{"formula": "film of RuAl(110) on Sr-terminated orthorhombic perovskite-structured SrHfO3(010)", "xc": "r2SCAN+rVV10", "remark": "this method failed a lab check: a work of adhesion's change between two substrates", "work of separation [J/m²]": 1.00, "work of adhesion (at most twice the metal's surface energy) [J/m²]": 1.00, "contact angle [degrees]": 129}
{"formula": "film of Be(0001) on wurtzite-structured BeO(10−10)", "xc": "r2SCAN+rVV10", "remark": "this method failed a lab check: a work of adhesion's change between two substrates", "work of separation [J/m²]": 0.440, "work of adhesion (at most twice the metal's surface energy) [J/m²]": 0.440, "contact angle [degrees]": 141}